Within PET-OMAD-S (machine-learned potential), GeBi2Se2Te2 (I-4m2) is found to have a volume of the conventional unit cell of 403.7 Å³, a number of formula units Z of 2 and a volume per atom of 28.84 Å³.

KNiInF6 (P-31c) was studied in r²SCAN+U, where its volume of the conventional unit cell equals 292.5 Å³, its number of formula units Z equals 2 and its volume per atom equals 16.25 Å³.

Within r2SCAN, ThHfN2Te (Pmmm) is found to have a volume of the conventional unit cell of 206.4 Å³ and a number of formula units Z of 2.

Within PBEsol, orthorhombic BiNbO4 is found to have a volume of the conventional unit cell (24 atoms) of 331.4 Å³ and a volume per atom of 13.81 Å³.

Within r2SCAN, La2AuAl7 (P-4m2) is found to have a volume of the conventional unit cell of 209.4 Å³, a number of atoms in the cell of 10 and a volume per atom of 20.94 Å³.

Within r2SCAN, Y3Si (Pnma) is found to have a volume of the conventional unit cell (Z = 4) of 449.1 Å³.

Within r2SCAN, FeSb (Cmcm) is found to have a volume of the conventional unit cell (Z = 4) of 147.7 Å³.

Within r2SCAN, D019 ZrNi3 is found to have a volume of the conventional unit cell of 102.6 Å³ and a number of formula units Z of 2.

rock-salt NbC (Fm-3m) was studied in r2SCAN, where its volume of the conventional unit cell (Z = 4) equals 89.98 Å³.

Within MS0, CsNaCdSnS4 (I-4) is found to have a volume of the conventional unit cell of 466.5 Å³ and a number of formula units Z of 2.

La2PtGa (P21/m) was studied in r2SCAN, where its volume of the conventional unit cell (Z = 2) equals 214.8 Å³.

FePTe (P21/c) was studied in r2SCAN, where its volume of the conventional unit cell equals 199.0 Å³ and its number of atoms in the cell equals 12.

CaGeSeO6 (P312) was studied in PBEsol, where its volume of the conventional unit cell equals 104.6 Å³, its number of atoms in the cell equals 9 and its volume per atom equals 11.62 Å³.

Ba2TcO4 (I4/mmm) was studied in r2SCAN, where its volume of the conventional unit cell (Z = 2) equals 217.3 Å³ and its volume per atom equals 15.52 Å³.

Sr2HfTiO6 (I4/m) was studied in PBEsol, where its volume of the conventional unit cell equals 252.2 Å³ and its number of formula units Z equals 2.

Within r²SCAN+SOC, Cs2La2ZnCdTe6 (Amm2) is found to have a volume of the conventional unit cell of 968.9 Å³ and a number of formula units Z of 2.